r²SCAN+SOC predicts that Mo1 Rh1 [Cmmm] has a unit cell volume (4 atoms) of 57.98 Å³ and a volume per atom of 14.50 Å³.

r²SCAN+rVV10 gives Al1 As4 Si1 Tl1 Zn1 [I$\bar{4}$] a unit cell volume of 376.6 Å³, a number of formula units Z of 2 and a volume per atom of 23.54 Å³.

r²SCAN+rVV10 gives Rb3 Sc2 Se6 Ti1 [C2/m] a cell volume of 637.9 Å³ and a number of formula units Z of 2.

rev-vdW-DF2 gives As1 Sn1 [C2/m] a unit-cell volume (Z = 12) of 669.8 Å³.

r²SCAN predicts that Mg2BeSi3N6 [P1] has a unit cell volume of 117.4 Å³ and a number of formula units Z of 1.

HSE06 predicts that Ag2 As4 Ba1 [Fddd] has a volume of the conventional unit cell of 1430 Å³ and a number of formula units Z of 8.

PBEsol predicts that rutile TaO$_{2}$ [P4$_{2}$/mnm] has a cell volume V (6 atoms) of 69.62 Å³.

r²SCAN gives Ca1 In1 [Pm$\bar{3}$m] a unit cell volume (2 atoms) of 56.58 Å³ and a volume per atom of 28.29 Å³.

PET-OMAD-S (machine-learned potential) gives CdIn2S4 [I4/m] a volume of the unit cell (Z = 2) of 351.7 Å³.

r²SCAN predicts that Nb1 P1 Pd1 [Pnma] has a unit cell volume of 177.5 Å³, a number of formula units Z of 4 and a volume per atom of 14.79 Å³.

PBEsol predicts that Al1 As4 In4 Sb1 [R3m] has a unit-cell volume (hexagonal axes) of 850.6 Å³ and a number of formula units Z of 3.

PBEsol predicts that Al1 In1 O3 [R$\bar{3}$] has a conventional cell volume (hexagonal axes, Z = 6) of 316.8 Å³.

SevenNet-l3i5 (machine-learned potential) predicts that Cd2 Dy4 Li1 Re1 [R$\bar{3}$m] has a unit cell volume (hexagonal axes, Z = 3) of 590.1 Å³ and a volume per atom of 24.59 Å³.

EAM (force field) gives Cu3 Pt4 W1 [I4/mmm] a cell volume (Z = 2) of 220.4 Å³ and a volume per atom of 13.77 Å³.

SevenNet-0 (machine-learned potential) gives K1 La1 Mn1 O5 Y1 [Imm2] a unit cell volume (18 atoms) of 267.1 Å³.

PET-OMat-S (machine-learned potential) predicts that Co2 O7 P2 [C2/m] has a volume of the conventional unit cell (Z = 2) of 243.7 Å³.

PBE predicts that Hf1 O6 Se2 [P2$_{1}$/c] has a unit cell volume (18 atoms) of 304.2 Å³.

HSE06 predicts that Cd1 Cu2 S4 Si1 [I$\bar{4}$2m] has a volume of the conventional unit cell of 311.0 Å³ and a number of formula units Z of 2.

r²SCAN predicts that In1 Ni1 Zn2 [Cmcm] has a conventional cell volume of 251.0 Å³ and a number of formula units Z of 4.

r²SCAN predicts that Sr3CrN3 [P63/m] has a unit cell volume of 273.6 Å³, a number of atoms in the cell of 14 and a volume per atom of 19.54 Å³.

PBEsol predicts that Al1 Ga3 P3 Sb1 [Amm2] has a volume of the conventional unit cell of 355.2 Å³ and a number of atoms in the cell of 16.

optB86b-vdW gives Sc1 Si1 Zn2 [P4/mmm] a volume of the unit cell of 63.02 Å³ and a number of atoms in the cell of 4.

rVV10 gives Mo3 S2 Se4 [Cm] a conventional cell volume (Z = 2) of 365.8 Å³.

r²SCAN gives MoZn3 [Pm-3m] a unit cell volume (Z = 1) of 55.99 Å³.

r²SCAN predicts that Cr2 In1 Nb3 [Pm] has a volume of the unit cell of 206.3 Å³ and a number of atoms in the cell of 12.

GFN1-xTB (tight binding) gives Ge1 Sn1 [P6$_{3}$mc] a unit-cell volume of 113.1 Å³ and a number of atoms in the cell of 4.

PET-OMat-S (machine-learned potential) predicts that B1 Sc3 Tl1 [Pm$\bar{3}$m] has a unit cell volume (5 atoms) of 103.3 Å³ and a volume per atom of 20.66 Å³.

r²SCAN predicts that Hf1 Rh1 Sn1 [P$\bar{6}$2c] has a cell volume V of 335.7 Å³, a number of formula units Z of 6 and a volume per atom of 18.65 Å³.

PBEsol gives AlW3 [R-3m] a unit cell volume (hexagonal axes) of 184.7 Å³, a number of formula units Z of 3 and a volume per atom of 15.39 Å³.

r²SCAN+D3(BJ) predicts that Ca1 H2 [P4$_{2}$/mnm] has a unit-cell volume of 92.85 Å³ and a number of atoms in the cell of 6.

PBEsol predicts that Cd3 Mg1 S6 Zn2 [P31m] has a volume of the conventional unit cell of 269.4 Å³ and a number of formula units Z of 1.

PBEsol predicts that Co1 O3 Ti1 [R$\bar{3}$] has a unit-cell volume (hexagonal axes) of 297.4 Å³ and a number of atoms in the cell of 30.